Computed values

crystal; symmetry; case; theory; result
CaC2; I4/mmm; +1.6% biaxial strain in the (100) plane; r²SCAN; "strain energy per atom 4.124 meV/atom; mean in-plane stress (negative in compression) 2.610 GPa"
Na2CuP; Cmcm; -; r2SCAN+rVV10; "crystallographic density D_x 3.05 g/cc; ΔE vs. competing phases -39 meV/atom; cohesion energy 2.94 eV per atom"
ordered Ge0.25Si0.75; P3m1; -3% biaxial strain parallel to (0001); GGA-PBEsol; compression modulus 106 GPa
IrHf2Ge; P2_1/m; -; GGA-PBE; atomic volume 19 Å3/atom